orthorhombic SnMg₃Se₄ [No. 65] by DFT-r2SCAN => lowest optical phonon at the zone centre (negative if imaginary) 65.19 cm⁻¹, mean linear thermal expansion coefficient at 300 K 19.71 10⁻⁶/K, mean Grüneisen parameter at 300 K 2.089, heat capacity at constant pressure at 300 K 198.40 J/(mol K), entropy at 298.15 K 297.92 J/(mol K)
orthorhombic Al₄Ru₃Ni [No. 47] by r2SCAN, harmonic => vibrational entropy at 298 K by r2SCAN 192.0 J/(mol K), highest phonon at Γ without the LO shift by r2SCAN 407 cm⁻¹, most imaginary phonon (negative, or 0 if there is none) by r2SCAN 0 cm⁻¹, lowest optical phonon at Γ (negative if imaginary) by r2SCAN 121 cm⁻¹, mean phonon frequency by r2SCAN 247 cm⁻¹, zero-point energy by r2SCAN 46.0 meV per atom
orthorhombic PbCu₂S₂Te [No. 44], pressure: 0.5 GPa by PBEsol+DMFT => electronic heat capacity coefficient γ 11.544 mJ/(mol K²)
Mn2Pt5Zn [Pbam] by DFT-r2SCAN => energy above hull 4 meV/atom, cohesive energy 5.14 eV/atom, states at Fermi level 0.39 per eV per atom, unenhanced Sommerfeld coefficient 7.28 mJ/(mol K²), density 16.21 g/cm³, formation energy with spin-orbit coupling -0.577 eV/atom
cubic Fe [No. 225], pressure: 7.5 GPa by DFT-PBEsol (remark: doubtful) => mean linear thermal expansion coefficient at 300 K 7.604 10⁻⁶/K, mean Grüneisen parameter at 300 K 1.997, heat capacity at constant pressure at 300 K 23.85 J/(mol K), entropy at 298.15 K 24.90 J/(mol K) [experimental value: Fe (Im-3m) at ambient pressure: linear thermal expansion coefficient 11.8 10⁻⁶/K (298 K), standard entropy 27.23 J/(mol K) (298 K); Fe (bcc, Im-3m) at ambient pressure: Grüneisen parameter 1.67 (293 K); Fe (α, bcc, Im-3m) at ambient pressure: heat capacity 25 J/(mol K) (298 K)]
amorphous Hf76La16Si8 oxynitride with 44% N by r2SCAN+rVV10 (remark: a learned potential made the glass) => vibrational entropy at 300 K 2.55 k_B per atom, zero-point energy 67.9 meV/atom
Ni5Pt2 [C2/c] by DFT-r2SCAN => energy above hull 54 meV/atom, cohesive energy 4.99 eV/atom, states at Fermi level 1.03 per eV per atom, unenhanced Sommerfeld coefficient 16.94 mJ/(mol K²), density 13.37 g/cm³, formation energy with spin-orbit coupling -0.038 eV/atom
cubic MgO [No. 216] by r2SCAN, harmonic, at constant volume => harmonic heat capacity at 298 K by r2SCAN 36.0 J/(mol K) [experimental value: MgO (rock salt, Fm-3m): heat capacity 37 J/(mol K) (293 K)]